{"formula": "K2CaP2O6", "sg": "R-3m", "xc": "r2SCAN", "unit cell volume (hexagonal axes) [Å³]": 496.7, "number of formula units Z": 3, "volume per atom [Å³]": 15.05}
{"formula": "HgO (mercuric oxide)", "sg": "#193", "xc": "r2SCAN+rVV10", "unit cell volume [Å³]": 235.1, "number of atoms in the cell": 12}
{"formula": "Au5 Hf1", "sg": "#12", "xc": "r2SCAN", "unit cell volume [Å³]": 216.4, "number of formula units Z": 2}
{"formula": "Li2Pt(OH)6", "sg": "P-3", "xc": "r2SCAN+D4", "unit cell volume [Å³]": 109.8, "number of formula units Z": 1}
{"formula": "Mn1 Nb1 Si1", "sg": "#189", "xc": "SCAN", "unit cell volume [Å³]": 127.9, "number of atoms in the cell": 9}
{"formula": "Ga1 In1 P1 Sb1", "sg": "#25", "xc": "PET-OMat-S (machine-learned potential)", "unit cell volume [Å³]": 112.6, "number of formula units Z": 1}
{"formula": "Br4 Cs1 Rb1 Zn1", "sg": "#11", "xc": "r2SCAN+rVV10", "unit cell volume [Å³]": 491.1, "number of formula units Z": 2}
{"formula": "Al2 Ga2 S2 Se3 Te1", "sg": "#1", "xc": "PBEsol", "unit cell volume [Å³]": 247.2, "number of atoms in the cell": 10}
{"formula": "InGaAlSb3", "sg": "Cm", "xc": "mBEEF", "unit cell volume (Z = 2) [Å³]": 372.3}
{"formula": "Fe3 Mn2 O2", "sg": "#139", "xc": "r2SCAN", "unit cell volume (Z = 2) [Å³]": 159.0}
{"formula": "C1 N3 Ti4", "sg": "#221", "xc": "r2SCAN", "unit cell volume [Å³]": 76.96, "number of formula units Z": 1}
{"formula": "Fe1 Ga1 Mo2 N1", "sg": "#123", "xc": "r2SCAN", "unit cell volume (Z = 1) [Å³]": 63.45}
{"formula": "Au2 Pt3", "sg": "#166", "xc": "PBEsol", "unit cell volume (hexagonal axes, Z = 3) [Å³]": 236.4, "volume per atom [Å³]": 15.76}
{"formula": "wurtzite BeTe", "sg": "P63mc", "xc": "HSE06+D3", "unit cell volume (4 atoms) [Å³]": 85.04}
{"formula": "Pb3ZnSnGe4O14", "sg": "P1", "xc": "r2SCAN", "unit cell volume (23 atoms) [Å³]": 322.7}
{"formula": "Ca4HgSn2", "sg": "R-3m", "xc": "LDA", "unit cell volume (hexagonal axes, Z = 3) [Å³]": 603.8}
{"formula": "Al1 Ga1 S4 Sr1", "sg": "#125", "xc": "HSE06", "unit cell volume [Å³]": 334.3, "number of atoms in the cell": 14}
{"formula": "Ba2 La1 Nb1 O6", "sg": "#123", "xc": "MACE-MPA-0 (machine-learned potential)", "unit cell volume (10 atoms) [Å³]": 171.5}
{"formula": "BaCd2Bi2", "sg": "I4/mmm", "xc": "r2SCAN", "unit cell volume (Z = 2) [Å³]": 328.3}
{"formula": "Cu3 O6 Sr2", "sg": "#12", "xc": "PBE", "unit cell volume [Å³]": 323.4, "number of formula units Z": 2, "volume per atom [Å³]": 14.70}
{"formula": "As4 B2 O9", "sg": "#146", "xc": "r2SCAN+rVV10", "unit cell volume (hexagonal axes) [Å³]": 681.8, "number of atoms in the cell": 45, "volume per atom [Å³]": 15.15}
{"formula": "ordered Ti0.5Zr0.5S2", "sg": "#15", "xc": "rev-vdW-DF2", "unit cell volume [Å³]": 494.4, "number of atoms in the cell": 24, "volume per atom [Å³]": 20.60}
{"formula": "Al2 Rh3 Ru3", "sg": "#47", "xc": "HSE06", "unit cell volume (8 atoms) [Å³]": 108.2}
{"formula": "Ir4N", "sg": "Pm-3m", "xc": "mBEEF", "unit cell volume (Z = 1) [Å³]": 63.86}
{"formula": "Ga1 N3 Sc1 Y1", "sg": "#156", "xc": "LDA", "unit cell volume [Å³]": 67.71, "number of atoms in the cell": 6}
{"formula": "LaSBr (lanthanum sulfide bromide)", "sg": "#14", "xc": "r2SCAN+D4", "unit cell volume [Å³]": 356.4, "number of formula units Z": 4}
{"formula": "CdGe2I6", "sg": "C2/m", "xc": "rVV10", "unit cell volume [Å³]": 660.0, "number of atoms in the cell": 18}
{"formula": "Ba3 Eu1 Ir2 O9", "sg": "#15", "xc": "r2SCAN", "unit cell volume (Z = 4) [Å³]": 892.2}
{"formula": "Hf1 N2 Nb2 Ti1", "sg": "#6", "xc": "r2SCAN", "unit cell volume [Å³]": 81.41, "number of formula units Z": 1}
{"formula": "CaYbAsBr", "sg": "R3m", "xc": "r2SCAN+rVV10", "unit cell volume (hexagonal axes, Z = 3) [Å³]": 321.7}
{"formula": "ReOs3B", "sg": "P63mc", "xc": "r2SCAN", "unit cell volume (10 atoms) [Å³]": 126.7}
{"formula": "Al1 B1 Ga2 N8 Zn6", "sg": "#1", "xc": "PBE+D3(BJ)", "unit cell volume (18 atoms) [Å³]": 237.4}